Simulation summary

formula  symmetry  functional  remark  result
Ba2In4Ga2S11  P1  r2SCAN+rVV10  -  conventional cell volume (19 atoms) 479.8 Å³; volume per atom 25.25 Å³
cubic intermetallic BaSrPb6  Fm-3m  DFT-r2SCAN  -  conventional cell volume 1035 Å³; number of formula units Z 4
tetragonal intermetallic Ru4Rh5  I4/mmm  DFT-r2SCAN  -  conventional cell volume (18 atoms) 245.3 Å³
orthorhombic intermetallic TiAl5  Amm2  HSE03  -  conventional cell volume (12 atoms) 193.6 Å³
K3NaSn3Se8  P4/nbm  r2SCAN0  -  conventional cell volume (Z = 2) 928.2 Å³
rhombohedral rubidium gold antimonide Rb3Au3Sb2  R-3m  DFT (LDA)  -  conventional cell volume (hexagonal axes, Z = 3) 703.9 Å³; volume per atom 29.33 Å³
orthorhombic cesium lutetium indium fluoride CsLuInF7  Amm2  SOGGA  -  conventional cell volume 325.7 Å³; number of atoms in the cell 20
trigonal intermetallic Hf2Rh3In  P-3m1  DFT-r2SCAN  -  conventional cell volume (Z = 2) 203.4 Å³
orthorhombic Ca3AgAu2PSb2  Amm2  DFT-PBEsol  -  conventional cell volume 398.6 Å³; number of formula units Z 2
NiAs-type MgTe  P63/mmc  HISS  -  conventional cell volume (4 atoms) 104.3 Å³
trigonal yttrium tin selenide Y3SnSe2  P-3m1  DFT-r2SCAN  -  conventional cell volume 157.4 Å³; number of atoms in the cell 6
trigonal barium cadmium bismuth hydride BaCdBiH  P3m1  MACE-MPA-0 (machine-learned potential)  -  conventional cell volume (Z = 1) 110.5 Å³
rhombohedral potassium niobium nitride KNbN2  R-3m  r2SCAN+rVV10  -  conventional cell volume (hexagonal axes) 163.0 Å³; number of formula units Z 3; volume per atom 13.58 Å³
Si2CGe  R3m  DFT-r2SCAN  -  conventional cell volume (hexagonal axes, 12 atoms) 190.5 Å³
monoclinic praseodymium molybdenum oxide PrMoO4  C2/c  r2SCAN+U  -  conventional cell volume 323.3 Å³; number of formula units Z 4
zinc-blende MgSe  -  PET-OMat-S (machine-learned potential)  -  conventional cell volume 215.9 Å³; number of formula units Z 4
tetragonal intermetallic Ti3Mo2  I4/mmm  HSE12+SOC  -  conventional cell volume (10 atoms) 162.0 Å³
AlCu  C2/m  DFT-PBE  -  conventional cell volume (Z = 4) 110.1 Å³
tetragonal intermetallic Zr3Pd4Bi4  I-42m  DFT-r2SCAN  -  conventional cell volume (22 atoms) 534.5 Å³
cubic rubidium cadmium bromide RbCdBr3  Pm-3m  DFT-r2SCAN  -  conventional cell volume 167.5 Å³; number of formula units Z 1
tetragonal magnesium cadmium telluride Mg2CdTe3  I4/mmm  DFT-HSE06  -  conventional cell volume (Z = 2) 321.8 Å³; volume per atom 26.82 Å³
tetragonal intermetallic TaVCrRu  P4mm  mBEEF  -  conventional cell volume (Z = 1) 54.89 Å³
tetragonal tungsten oxide WO3  P4/nmm  PET-OMat-S (machine-learned potential)  -  conventional cell volume 114.8 Å³; number of formula units Z 2; volume per atom 14.35 Å³
Na2NbH6  I4/mmm  DFT-r2SCAN  -  conventional cell volume 406.8 Å³; number of formula units Z 4; volume per atom 11.30 Å³
triclinic Al5In2GaSb4As4  P1  DFT-HSE06  -  conventional cell volume 447.9 Å³; number of formula units Z 1
hexagonal tungsten molybdenum selenide W2MoSe6  P-62m  DFT-r2SCAN  -  conventional cell volume (9 atoms) 216.1 Å³
cubic intermetallic PtCoZnGa  F-43m  AM05  not the ground state  conventional cell volume 205.6 Å³; number of atoms in the cell 16
LiB24N24  P-31m  r2SCAN+D4  -  conventional cell volume 426.8 Å³; number of atoms in the cell 49
monoclinic nickel indium germanide Ni2InGe  P21/m  r2SCAN+rVV10  -  conventional cell volume 119.8 Å³; number of formula units Z 2; volume per atom 14.97 Å³
monoclinic GaY2BN4  Pm  DFT-PBEsol  -  conventional cell volume 93.69 Å³; number of formula units Z 1
hexagonal CaAlAsO  P63mc  DFT (LDA)  -  conventional cell volume (Z = 2) 142.3 Å³
PtSbAs  Pnma  DFT-r2SCAN  -  conventional cell volume (Z = 4) 268.8 Å³; volume per atom 22.40 Å³